At the PBEsol level, ScGaAl2N4 (Pmm2) shows a unit cell volume of 92.64 Å³, a number of atoms in the cell of 8 and a volume per atom of 11.58 Å³.
According to r2SCAN, Sc3Pd2Sn4 (P-6) has a unit cell volume of 191.2 Å³ and a number of atoms in the cell of 9.
According to PBE, Ta2Co (I4/mcm) has a unit cell volume of 187.3 Å³ and a number of atoms in the cell of 12.
At the HSE06 level, Ta6Mo2W3Co (Immm) shows a unit cell volume of 391.0 Å³, a number of formula units Z of 2 and a volume per atom of 16.29 Å³.
At the r2SCAN level, chromium antimonide (P4/nmm) shows a unit cell volume (4 atoms) of 84.28 Å³.
At the PBEsol level, Bi3In3ZrTe8 (R-3m) shows a unit cell volume (hexagonal axes, Z = 3) of 1499 Å³.
At the PET-OMat-S (machine-learned potential) level, YGaAlN3 (P3m1) shows a unit cell volume of 80.86 Å³ and a number of formula units Z of 1.
At the PBEsol level, FeRh4Zn2Sn (P4/mmm) shows a unit cell volume of 111.1 Å³ and a number of formula units Z of 1.
According to r2SCAN, Li5Fe5Cr2O12 (C2) has a unit cell volume of 426.2 Å³ and a number of formula units Z of 2.
According to r2SCAN, MgIn2Al (P4mm) has a unit cell volume (4 atoms) of 89.16 Å³.
According to r2SCAN, Au2CuSn (P63/mmc) has a unit cell volume (Z = 2) of 148.0 Å³.
According to N12, CrRuFeGa (F-43m) has a unit cell volume (Z = 4) of 193.9 Å³ and a volume per atom of 12.12 Å³.
At the r2SCAN level, Zr3Pd4Cd (Im-3m) shows a unit cell volume (Z = 2) of 290.9 Å³.
At the r2SCAN+U level, Rb2MnI4 (P21/m) shows a unit cell volume of 648.5 Å³ and a number of atoms in the cell of 14.
According to r2SCAN0, Tl4Ta2S11 (P-1) has a unit cell volume (34 atoms) of 919.0 Å³.
At the r2SCAN+U level, Cs2PuV3F12 (C2/m) shows a unit cell volume of 600.8 Å³, a number of atoms in the cell of 36 and a volume per atom of 16.69 Å³.
According to r2SCAN, TaNb5N6 (R3) has a unit cell volume (hexagonal axes, Z = 3) of 471.8 Å³.
At the PBEsol level, GaAlSb2 (P3m1) shows a unit cell volume (4 atoms) of 115.8 Å³.
According to SevenNet-0 (machine-learned potential), Ba2InO3F (P4/nmm) has a unit cell volume (14 atoms) of 254.7 Å³ and a volume per atom of 18.20 Å³.
According to r2SCAN+rVV10, Cs3NbCl8 (P63mc) has a unit cell volume (Z = 2) of 776.6 Å³.
According to MACE-MPA-0 (machine-learned potential), Pb2SeTe (Pm) has a unit cell volume of 394.1 Å³, a number of formula units Z of 3 and a volume per atom of 32.84 Å³.
At the PBEsol level, Mg3ZnS4 (R-3m) shows a unit cell volume (hexagonal axes) of 408.0 Å³ and a number of formula units Z of 3.
At the PBEsol level, lead(II,IV) oxide (Pbam) shows a unit cell volume of 232.6 Å³, a number of formula units Z of 2 and a volume per atom of 16.61 Å³.
At the HISS+SOC level, Ag3Te (Pm-3m) shows a unit cell volume of 80.61 Å³, a number of atoms in the cell of 4 and a volume per atom of 20.15 Å³.
At the rVV10 level, C30H36Br2N2O4 (P-1) (remark: doubtful: the cell isn't fully relaxed) shows a unit cell volume of 678.2 Å³ and a number of formula units Z of 1.
According to HSE06, Ti3GaC (Cmcm) has a unit cell volume of 278.0 Å³ and a number of atoms in the cell of 20.
At the HSE06 level, SrPbSSe (P4/mmm) shows a unit cell volume of 114.4 Å³ and a number of formula units Z of 1.
At the PBEsol level, Sn4SiGe5 (Imm2) shows a unit cell volume (20 atoms) of 540.5 Å³ and a volume per atom of 27.02 Å³.
According to LDA, Be2Ge2P3Bi (C2) has a unit cell volume (16 atoms) of 303.9 Å³.
According to r2SCAN, PtAu2MoO6 (P2/c) has a unit cell volume (Z = 2) of 296.0 Å³.
At the PET-OMAD-S (machine-learned potential) level, Mg5HgO6 (P-3m1) shows a unit cell volume (Z = 1) of 121.6 Å³ and a volume per atom of 10.13 Å³.
At the SevenNet-l3i5 (machine-learned potential) level, Sn3PbSeS3 (Imma) shows a unit cell volume (Z = 4) of 837.3 Å³.